Computed values

PBEsol run on ScCoAl (Pnma) finished: modulus of rigidity = 39 GPa, elastic modulus (E) = 106 GPa
MACE-MPA-0 (machine-learned potential) run on SrLiCu2 (R-3m) finished: lowest Γ-point phonon frequency excluding acoustic modes (imaginary reported as negative) = 66.96 cm⁻¹